Simulation summary

With DFT (r2SCAN), we obtain for the (111) facet of D03-ordered CoFe3 (outermost layer half a plane of Fe, subsurface Fe and Co) a workfunction of 4.0 eV.
With DFT (r2SCAN), we obtain for the (110) facet of AlB14Ni20 [Fm-3m, #225] (outermost layer half a plane of B, subsurface Ni6AlB6) a workfunction of 4.9 eV.